Calculated properties

Task: estimate the DFT (r2SCAN) result for Rh<sub>4</sub>Ge<sub>3</sub>Si [Pm].
Answer: ρλ along the worst axis 43.1 ×10⁻¹⁶ Ω m²

Q: What does DFT (r2SCAN) give for TaNbSi4 [C2/m]?
A: The ρλ along the worst axis is 16.4 ×10⁻¹⁶ Ω m².

Q: What does DFT (r2SCAN) give for Zr4CoPd [P4/mcc]?
A: The ρλ along the worst axis is 20.0 ×10⁻¹⁶ Ω m².

Task: estimate the DFT (r2SCAN) result for CaPt<sub>5</sub> [P6/mmm].
Answer: ρλ along the worst axis 14.7 ×10⁻¹⁶ Ω m²

Task: estimate the DFT (r2SCAN) result for Li<sub>2</sub>MgPt<sub>2</sub>Si<sub>2</sub> [R-3m].
Answer: ρλ along the worst axis 91.2 ×10⁻¹⁶ Ω m²

Q: What does DFT (r2SCAN) give for Mg<sub>2</sub>Pt<sub>5</sub>Sn [Pbam]?
A: The ρλ along the worst axis is 45.0 ×10⁻¹⁶ Ω m².

Q: What does DFT (r2SCAN) give for CuZnIn2 [Amm2]?
A: The ρλ along the worst axis is 11.1 ×10⁻¹⁶ Ω m².

Task: estimate the DFT (r2SCAN) result for Sc<sub>3</sub>Se<sub>4</sub> [Cmmm].
Answer: ρλ along the worst axis 28.8 ×10⁻¹⁶ Ω m²

Task: estimate the DFT (r2SCAN) result for BaAgAl [P2<sub>1</sub>/c].
Answer: ρλ along the worst axis 48.4 ×10⁻¹⁶ Ω m²

Q: What does DFT (r2SCAN) give for Ag7S2F2 [C2/m]?
A: The ρλ along the worst axis is 263 ×10⁻¹⁶ Ω m².

Task: estimate the DFT (r2SCAN) result for La<sub>2</sub>Ag<sub>6</sub>In [P-3m1].
Answer: ρλ along the worst axis 19.2 ×10⁻¹⁶ Ω m²

Q: What does DFT (r2SCAN) give for Sc3Ru2Ge [P4/mmm]?
A: The ρλ along the worst axis is 32.1 ×10⁻¹⁶ Ω m².

Task: estimate the DFT (r2SCAN) result for CaLaPt<sub>2</sub>Zn<sub>2</sub> [P-3m1].
Answer: ρλ along the worst axis 19.5 ×10⁻¹⁶ Ω m²

Q: What does DFT (r2SCAN) give for Pd<sub>3</sub>In<sub>2</sub>S<sub>2</sub> [R-3m]?
A: The ρλ along the worst axis is 42.0 ×10⁻¹⁶ Ω m².

Task: estimate the DFT (r2SCAN) result for Zr4C2O [C2/m].
Answer: ρλ along the worst axis 32.4 ×10⁻¹⁶ Ω m²

Q: What does DFT (r2SCAN) give for Ti<sub>2</sub>Pd<sub>3</sub>Cu<sub>4</sub> [C2/m]?
A: The ρλ along the worst axis is 26.8 ×10⁻¹⁶ Ω m².